Compound, Space group, Functional, Mean hole effective mass mh* [m0]
yttrium oxybromide, "P4/nmm, no. 129", "r2SCAN+rVV10, averaged at 300 K", 1.67